1. Cd2InPaO6 (R3, rhombohedral): DFT (r2SCAN) cadmium 4d occupation number per atom 9.9, occupied Cd 4d band centre relative to the VBM -6.54 eV, indium 5s occupation number per atom 0.6, occupied In 5s band centre relative to the VBM -4.81 eV, indium 5p occupation number per atom 0.7, occupied In 5p band centre relative to the VBM -3.15 eV
2. Ti6Ni4InGa (I4/mmm, tetragonal): hybrid DFT (HSE06) enthalpy of formation -0.30 eV/atom
3. HfS3 (Cmcm, orthorhombic): r2SCAN+rVV10 (remark: without LO-TO splitting) highest optical phonon frequency at Γ 529 1/cm; vs lab value: HfS3 (P21/m): highest zone-centre phonon = 527 cm⁻¹ (298 K, Ag mode, Raman)
4. SiO2 (C2/m, monoclinic): DFT (r2SCAN) energy above the convex hull 17 meV/atom, E_coh 6.45 eV/atom, crystallographic density D_x 1.71 g cm⁻³; vs lab value: SiO2 (hexagonal): density = 2650 kg/m³, or 2.65 g/cm³ (298 K); SiO2 (α-quartz, P3121): cohesive energy = 6.3861 eV per atom (0 K)
5. Ir2NbAl (P4/mmm, tetragonal): DFT (r2SCAN) EPC constant λ 0.55, share of the total EPC constant due to the three lowest-frequency phonon branches 61 %, superconducting T_c 1.6 K, anisotropic superconducting transition temperature 3.7 K, McMillan T_c 1.8 K, Allen–Dynes T_c 1.8 K
6. FePtNi (I4mm, tetragonal): MACE-MPA-0 (machine-learned potential) incompressibility 206 GPa
7. TeSe2 (C2, monoclinic): r2SCAN+D3(BJ) volume per atom 28.9 Å³ per atom
8. Ni3PtZn4 (Pmmm, orthorhombic): DFT (r2SCAN) ρ(300 K) 4.5 μΩ-cm
9. V4GaSiN2 (P-6m2, hexagonal): DFT (r2SCAN) volume per atom 11.4 Å³ per atom
10. C13H12FNO4 (P-1, triclinic): r2SCAN+rVV10 enthalpy of formation -0.37 eV/atom
11. Mn2Fe2Ni3 (Imm2, orthorhombic): DFT-PBEsol (remark: doubtful) enthalpy of formation -0.01 eV/atom
12. elpasolite K2NaCrF6: r2SCAN+U shear modulus G 31.0 GPa, elastic modulus 77.6 GPa, Poisson ratio (ν) 0.25, crystallographic density D_x 3.17 g cm⁻³, K 52.1 GPa, elastic anisotropy (universal index) 0.37
13. orthorhombic PtSi (Pnma, orthorhombic): DFT (r2SCAN) lowest Γ-point phonon frequency excluding acoustic modes (imaginary reported as negative) -28.62 1/cm
14. Cs2SrSnO4 (I-4): DFT (r2SCAN) enthalpy of formation -2.01 eV/atom
15. Th3P4-type La3S4: DFT (r2SCAN) single-crystal elastic constant C11 110 GPa, single-crystal elastic constant C12 63.1 GPa, single-crystal elastic constant C44 28.5 GPa
16. HgCd2S3 (Cmc2_1, orthorhombic): r2SCAN+rVV10 computed band gap 0.99 eV